First-principles data

| Compound | Space group | Case | Functional | Remark | Result |
|---|---|---|---|---|---|
| AgP15 | P-1, no. 2 | C replacing P, site 2i at 0.12 0.65 0.64 | HSE06 | - | (-/0) level relative to the valence band maximum 0.60 eV; (-/0) level's depth below the conduction band minimum 1.04 eV |
| Nb6PtAg | Pm-3 | Au substituting for Ag, 1 in 4 | LDA | - | N(E) within ~0.4 eV of EF 1.083 states/eV per atom |
| Ti2SiMoC4 | P3m1, no. 156 | -3% biaxial strain in the (0001) plane | TPSS | - | calculated E_gap 0.00 eV |
| Cd2ZnTe3 | Cc | Zn vacancy, in the growth that favours it most | r²SCAN+rVV10 with HSE06 band edges | - | energy of formation for net charge +4 with the electron chemical potential at the VBM 2.75 eV; energy of formation for net charge +3 with the electron chemical potential at the VBM 2.19 eV; energy of formation for net charge +2 with the electron chemical potential at the VBM 2.02 eV; energy of formation for net charge 0 with the electron chemical potential at the VBM 1.86 eV; energy of formation for net charge -2 with the electron chemical potential at the VBM 2.57 eV |
| Ir5RhTa6 | Immm, no. 71 | - | r2SCAN | - | EFG Vzz (Rh) 2.60 ×10²¹ V/m²; (Vxx − Vyy)/Vzz at the Rh site 0.06 |
| Al2Sr2Ba | Cmc2_1, no. 36 | - | r²SCAN+rVV10 | - | elastic tensor component C11 50.6 GPa; elastic tensor component C12 11.0 GPa; elastic tensor component C13 12.6 GPa; elastic tensor component C22 35.1 GPa; elastic tensor component C23 11.0 GPa; elastic tensor component C33 26.3 GPa |
| P-4m2 InGaAs2(112) [zincblende (110)] on I-42d AgInS2(110), fit 2 | - | - | r²SCAN+rVV10 | not checked against measurements | valence band offset of the film with respect to the substrate 0.67 eV; conduction band offset of the film with respect to the substrate 0.12 eV |
| Mg2Na14Te9 | P-3, no. 147 | N replacing Te, site 6g at 0.05 0.69 0.66, in the growth that favours it most | r²SCAN+rVV10 with HSE06 band edges | - | energy of formation for net charge +3 with the electron chemical potential at the VBM 3.56 eV; energy of formation for net charge +2 with the electron chemical potential at the VBM 3.04 eV; energy of formation for net charge +1 with the electron chemical potential at the VBM 3.59 eV; energy of formation for net charge 0 with the electron chemical potential at the VBM 4.32 eV; energy of formation for net charge -1 with the electron chemical potential at the VBM 5.88 eV |